Simulation summary

According to r2SCAN meta-GGA, Sn2AgMgLa (I-4m2) has a L* value of 77, a CIELAB a* of -1, a color parameter b* of 1 and a C* of 1.